crystal, symmetry, case, functional, remark, result
ordered Cd0.5Zn0.5Se0.5Te0.5, "P3m1, No. 156", "(0001) plane strained biaxially by -4.5%, remaining dimensions unchanged", DFT-r2SCAN, without LO-TO splitting, highest Γ-point phonon frequency 247 cm⁻¹
RbHSO4, "P2_1/c, No. 14", -, DFT-HSE06, -, calculated band gap 7.42 eV
V3Sn in contact with silicon (111), -, -, DFT-r2SCAN, -, interfacial energy 0.07 J m-2
AgSc2AsSe2, "I-4m2, No. 119", uniaxially strained by +1% along [100], optB88-vdW, -, "E_strain 0.213 meV atom⁻¹; uniaxial stress (+ tensile, − compressive) 0.244 GPa"